Simulation summary

| Compound | Space group | System | Theory | Remark | Result |
|---|---|---|---|---|---|
| CuMnO2 | C2/m | - | r2SCAN+U | without scattering by spins | lattice thermal conductivity along a at 300 K by the Boltzmann equation in r2SCAN+U 10.44 W/(m K); lattice thermal conductivity along b at 300 K by the Boltzmann equation in r2SCAN+U 28.91 W/(m K); lattice thermal conductivity along c at 300 K by the Boltzmann equation in r2SCAN+U 30.47 W/(m K); lattice thermal conductivity in its best direction at 300 K by the Boltzmann equation in r2SCAN+U 31.16 W/(m K); mean lattice thermal conductivity with one isotope of each element at 300 K by the Boltzmann equation in r2SCAN+U 23.69 W/(m K) |
| P63/mmc Hf2S(0001) on I-42m Cu2CdGeSe4(001) | - | - | r2SCAN+rVV10 | this method failed a lab check: work of separation | work of separation 3.20 J/m² |
| NbWMo₁₄ | P4/mmm | neutral niobium antisite on the molybdenum site (site 2 of 5), 32-atom supercell, referenced to the pure elements | MS1 | doubtful: it includes the strain energy of another functional's geometry | formation energy -0.5 eV |
| CsErCdTe₃ | Cmcm | - | DFT-r2SCAN | - | magnetic moment 0.5 μB per atom |
| AlGaSb₂O₈ | P2 | biaxially strained by -0.5% in the (001) plane | DFT-r2SCAN | - | volume 10 Å³ per atom |
| PbSnSSe | R3m | - | DFT-PBEsol | - | elastic constant C44 50.39 GPa; Poisson's ratio (Hill average) 0.263; longitudinal speed of sound in a polycrystal 3.781 km/s; transverse speed of sound in a polycrystal 2.144 km/s; elastic Debye temperature 239.6 K |
| nickel arsenate | P-1 | - | r2SCAN+U | - | field gradient Vzz (As) 4.46 ×10²¹ V/m²; field gradient's asymmetry (As) 0.20; quadrupole coupling size (As) 33.5 MHz; highest NQR line (As) 16.9 MHz |
| barium monogermanide | Cmcm | mobile holes (h⁺) | r2SCAN + spin-orbit coupling | The undoped crystal's own electrons and holes change the coefficient by 10 μV/K or more up to 10²⁰ per cm³ at 300 K, up to 10²¹ at 600 K and up to 10²¹ at 900 K, and the second set's often at heavier doping and lower temperature too. Those values, of which some even have their sign reversed, hang on the overlap, and on giving electrons and holes the same relaxation time. r2SCAN can close a real gap. HSE06 gives these bands no gap | Seebeck coefficient at 600 K (doping 1e+18 per cm³) -13 μV/K; Seebeck coefficient at 600 K (doping 1e+19 per cm³) -13 μV/K; Seebeck coefficient at 600 K (doping 1e+20 per cm³) -10 μV/K; Seebeck coefficient at 600 K (doping 1e+21 per cm³) 14 μV/K |
| Ni₈GeSi₂ | Immm | - | DFT-r2SCAN | - | width of hyperbolic range 0.00 eV; mean interband ε2 from 800 to 2500 nm 51 |
| Cu₃Mn₃O₈ | R-3m | - | r2SCAN+U | - | magnetic moment 0.6 μB per atom |
| La₃AtO₇ | Cmcm | - | DFT-r2SCAN | - | hole mass (along c) 1.1 m_e; hole mass (along a) 1.9 m_e; hole mass (along b) 2.7 m_e |
| Ga₄SbAs₃ | P-43m | arsenic antisite on the gallium site | r2SCAN+rVV10 with HSE06 band edges | further charges may be stable | unpaired electrons (charge +2) 0.00; unpaired electrons (charge +1) 1; unpaired electrons (charge 0) 0.00 |
| Ti₂AlB₂ | Cmmm | - | DFT-r2SCAN | - | product of λ and the phonons' mean square energy in r2SCAN, with any correction for spin-orbit coupling 410 meV²; logarithmic mean energy of the phonons that couple in r2SCAN, with any correction for spin-orbit coupling 33.8 meV; depairing current density without defects 0.00 MA/cm² |
| LaPdSb | F-43m | - | r2SCAN+rVV10 | - | elastic constant (C11) 152 GPa; elastic constant (C12) 53.7 GPa; elastic constant (C44) 29.7 GPa |
| Ta6MoRh | Cmmm | - | DFT-HSE06 | - | calculated band gap 0.0 eV |
| CaMoON2 | P1 | - | DFT-r2SCAN | - | energy above hull 88 meV/atom; cohesive energy 5.49 eV/atom; density 4.86 g/cm³ |
| Hf2Ti2Al3 | P6/mmm | - | DFT-PBEsol | without LO-TO splitting | highest zone-center phonon 464 cm⁻¹ |
| AuRuTe₄ | P2/m | Mössbauer hyperfine parameters of 99Ru | r2SCAN+rVV10 | - | isomer shift against Ru metal (Ru) -0.55 mm/s; quadrupole coupling (Ru) 0.26 mm/s; field gradient Vzz (Ru) 3.39 ×10²¹ V/m²; field gradient's asymmetry (Ru) 0.74 |
| barium orthotellurate | R-3 | - | r2SCANh | - | formation energy -2.5 eV per atom |
| AgCdAlTe₃ | Cm | electrons as charge carriers | r2SCAN + spin-orbit coupling | The undoped crystal's own electrons and holes change the coefficient by 10 μV/K or more up to 10¹⁸ per cm³ at 900 K, and the second set's often at heavier doping and lower temperature too. Those values hang on the gap, and on giving electrons and holes the same relaxation time. r2SCAN usually makes a gap too narrow. HSE06 gives these bands a gap of 1.22 eV | highest power factor over relaxation time (with a coefficient of at least 100 microvolt per K, 300 K) 1.4 ×10¹⁰ W/(m K² s) |
| GaSn₃As₅ | P1 | - | r2SCAN+rVV10 | - | magnetic moment 0.0 μB per atom |
| C₁₀H₇BF₂ | P2₁/c | - | DFT-HSE06 | - | calculated band gap 3.3 eV |
| ScNiGe | Pnma | - | DFT-r2SCAN | - | electron phonon coupling lambda 0.37; three lowest branches share of lambda 22 %; superconducting temperature 0.15 K; superconducting temperature anisotropic 0.17 K; superconducting temperature by McMillan's formula 0.18 K; superconducting temperature by Allen and Dynes formula 0.18 K |
| HgSbP | R3m | - | DFT-PBEsol | - | bulk modulus 26 GPa |
| K₆Hg₃F₁₄ | P3 | - | DFT-r2SCAN | - | net spin moment (with spin-orbit coupling) 1.96 μB per formula unit |
| CoNi₉Sb₂ | P4/mmm | - | DFT-r2SCAN | - | mean Bader basin volume (Co) 10.6 Å³; mean Bader basin volume (Ni) 11.2 Å³; mean Bader basin volume (Sb) 16.1 Å³ |
| Ni₃O₄ | Fd-3m | - | r2SCAN+U | - | permittivity at 633 nm (ε2) 7.3 |
| Ba2Ge2Te5 | Pna21 | - | DFT-HSE06 | - | volume 35 Å³ per atom |
| tribarium diantimonide | P-3m1 | - | r2SCAN+rVV10 shifted to the HSE06 gap | - | refractive index at 589 nm (across c) 3.29; refractive index at 589 nm (along c) 3.18 |
| CaYRhPd | F-43m | neutral Ca vacancy, Ca-rich | DFT-r2SCAN | ends as Pd on Ca's site beside a vacancy of Pd | unrelaxed formation energy 2.98 eV; change of net moment 0.0 μB |
| SrCuSb | P6₃/mmc | copper antisite on the strontium site, growth conditions most conducive to defect formation | r2SCAN+rVV10 with HSE06 band edges | - | formation energy with Fermi level at valence band top (charge 0) 1.25 eV; formation energy with Fermi level at valence band top (charge -1) 1.26 eV |
| Sr₄Ti₃Nb₂O₁₅ | R-3m | - | DFT-r2SCAN | - | energy above hull 31 meV/atom; cohesive energy 6.50 eV/atom; density 5.04 g/cm³ |